Calculated properties

Task: estimate the r²SCAN result for monoclinic Ba24LaO25 [C2] (remark: the magnetic order is undecided).
Answer: total magnetic moment 1.0 μB/formula unit

Q: What does PBE+D3(BJ) give for hexagonal SbVP2Cl2 [P-6m2]?
A: The total spin moment per formula unit is 0.23 μB.

Q: What does r2SCAN+U give for triclinic CrV(PO4)2F2 [P-1]?
A: The magnetic moment is 3.00 μB/formula unit.

Q: What does r2SCAN+U give for triclinic Li2CoTcO4 [P-1]?
A: The net magnetisation is 3.00 μB per formula unit.

Q: What does GGA-PBEsol give for ErNi3Si2 [P6/mmm] (remark: another spin order may be lower)?
A: The magnetic moment is 2.70 μB/formula unit.

Task: estimate the GGA-PBEsol result for rhombohedral MnHfBr6 [R-3] (remark: another spin order may be lower).
Answer: total spin moment 5.00 μB/formula unit

Q: What does r²SCAN give for Hf3O3N2 [Cmcm]?
A: The total magnetic moment per formula unit is 0.00 μB.

Task: estimate the r2SCAN+rVV10 result for Li2ZnGeS4 [Pc].
Answer: total magnetic moment per formula unit 0.00 μB